| Crystal | Symmetry | Method | DOS effective mass md* of the conduction band [m_e] | Electron effective density of states (Nc) at room temperature [per cm³] | Energy separation between the two lowest conduction bands [eV] | Valence-band hole effective mass [m_e] | DOS effective mass m*_DOS (holes) [m_e] | 300 K effective density of valence-band states NV [per cm³] |
|---|---|---|---|---|---|---|---|---|
| Y3Ag3HfSe8 | R-3m | r2SCAN+rVV10 | 2.7 | 1.1e+20 | 0.00 | 0.59 | 3.8 | 1.8e+20 |
| zirconyl fluoride | Pnna | r2SCAN | 3.2 | 1.5e+20 | 0.00 | 2.4 | 11 | 9.5e+20 |